DFT results

Within r2SCAN+rVV10, USr$_{2}$Tl$_{3}$Te$_{6}$ (space group C2/m) is found to have a bulk over shear modulus of 1.81, a longitudinal sound speed of 2.72 km/s, a transverse sound speed of 1.53 km/s, a mean sound speed of 1.70 km/s, a Debye temperature of 153 K and a minimum lattice thermal conductivity of 0.29 W/(m K).
Within r²SCAN, the PtGe–AlGaSb$_{2}$(110) interface is found to have an interface energy of 0.177 J/m².
IrLa$_{3}$O$_{7}$ (space group Cmcm) was studied in r²SCAN, where its density equals 7.50 g/cm³, its energy above competing phases equals -3 meV/atom and its cohesive energy equals 6.39 eV/atom.
SnNb$_{5}$Ta$_{2}$ (space group I4/mmm) was studied in r²SCAN, where its colour CIELAB (L*) equals 79, its colour CIELAB (a*) equals 5, its colour CIELAB (b*) equals 5 and its colour CIELAB (C*) equals 7.
Within r²SCAN, the 119Sn Mössbauer spectrum of In3Ga3Sn8 (space group Immm) is found to have a mean isomer shift against CaSnO3 or SnO2 of 2.72 mm/s.
LuO$_{2}$H$_{2}$Cl (space group Pnma) was studied in r2SCAN+rVV10, where its mean phonon frequency (Lu) equals 127 cm-1, its mean phonon frequency (O) equals 445 cm-1, its mean phonon frequency (H) equals 1655 cm-1 and its mean phonon frequency (Cl) equals 173 cm-1.
Cmcm TiSi2(010) on P2/c InNbO4(010) was studied in r2SCAN+rVV10 (remark: this method failed a lab check: work of separation), where its work of separation equals 2.63 J/m².
PtCoSc$_{4}$ (space group I422) was studied in r²SCAN, where its largest atomic moment equals 1.03 μB, its magnetisation equals 0.15 T, its size of the spin polarisation at Fermi level equals 25 % and its lead of parallel spins over the best other order equals 12 meV per magnetic atom.
ZrHf$_{2}$FeN$_{5}$ (space group Pbam) was studied in r²SCAN, where its largest atomic moment equals 2.93 μB, its magnetisation equals 0.00 T, its size of the spin polarisation at Fermi level equals 0.00 % and its lead of parallel spins over the best other order equals -8 meV per magnetic atom.
Within r2SCAN shifted to the HSE06 gap, ScCu$_{2}$LaO$_{2}$Se$_{2}$ (space group P4mm) is found to have a refractive index at long wavelengths of 2.75, an electronic permittivity of 7.58, a refractive index at 589 nm of 3.17, a birefringence at long wavelengths of 0.085, a birefringence at 589 nm of 0.308 and an onset of direct absorption at 1 per μm of 2.10 eV.
Within SevenNet-0 (machine-learned potential), FeZrSb (space group P6$_{3}$mc) (remark: without LO-TO splitting) is found to have a highest zone-center phonon frequency of 203 cm-1.
Within r2SCAN + SOC, positive charge carriers (holes) in tolovkite (IrSbS) is found to have a Seebeck coefficient at 600 K (doping 1e+18 per cm³) of 658 μV/K, a Seebeck coefficient at 600 K (doping 1e+19 per cm³) of 460 μV/K, a Seebeck coefficient at 600 K (doping 1e+20 per cm³) of 267 μV/K and a Seebeck coefficient at 600 K (doping 1e+21 per cm³) of 104 μV/K.
Within r2SCAN+U, CrCaLiF$_{6}$ (space group P-31c) is found to have a field gradient Vzz (Li) of -0.022 ×10²¹ V/m², a field gradient's asymmetry (Li) of 0.00, a quadrupole coupling size (Li) of 0.022 MHz, a highest NQR line (Li) of 0.011 MHz, a field gradient Vzz (Ca) of -1.06 ×10²¹ V/m² and a field gradient's asymmetry (Ca) of 0.00.
Pd$_{3}$Ca$_{3}$Ge$_{2}$ (space group Pnma) was studied in r²SCAN, where its volume equals 21.4 Å³/atom.
Al$_{3}$CoLa$_{3}$Si$_{2}$ (space group P-62m) was studied in r²SCAN, where its nearest neighbours (Co–Al) equals 2.71 Å, its nearest neighbours (Al–Si) equals 2.87 Å and its nearest neighbours (La–Co) equals 2.89 Å.
Within AM05, InGa3NAs3 (space group Pm) is found to have a density of states within about 0.2 eV of the Fermi level of 0.049 states/eV per atom.
OsCsF$_{6}$ (space group R-3) (-3% strain applied along the [1-100] axis) was studied in PET-OMat-S (machine-learned potential), where its lowest optical phonon at the zone centre (negative if imaginary) equals 48.63 cm⁻¹.
Mn$_{2}$BiNaCl$_{8}$ (space group P2/m) was studied in r2SCAN+U+rVV10, where its hole mass (along b) equals 2.2 m_e, its hole mass (at 13° from the normal to the bc plane) equals 6.1 m_e and its hole mass (at 13° from c) equals 7.3 m_e.
Within r²SCAN, Bi$_{5}$Gd$_{9}$O$_{5}$ (space group P4/n) is found to have a bulk modulus of 75 GPa.
Within r²SCAN, AlGaSSe$_{2}$ (space group Cc) is found to have a static dielectric constant of 8.8.
6H-perovskite CaBa$_{3}$Sb$_{2}$O$_{9}$ was studied in r²SCAN, where its electron density of states mass equals 0.46 m_e, its effective density of conduction states at 300 K equals 7.9e+18 per cm³, its distance to the next conduction band equals 0.59 eV, its hole mass equals 6.9 m_e, its hole density of states mass equals 6.5 m_e and its effective density of valence states at 300 K equals 4.2e+20 per cm³.
The (100) surface of YRh2Sn (space group I4/mmm) (6.7 Å film) was studied in TM (remark: doubtful), where its density of states within about 0.2 eV of the Fermi level equals 0.676 states/eV per atom.
Within HSE, WMoO6 (space group R3m) (at 6 GPa) is found to have a lowest optical phonon at the zone centre (negative if imaginary) of -90.42 cm⁻¹.
ordered Hf$_{1.5}$Zr$_{1.5}$In (space group Pmmm) was studied in r²SCAN, where its mean Bader charge (Hf) equals 0.34 e, its mean Bader charge (Zr) equals 0.57 e and its mean Bader charge (In) equals -1.38 e.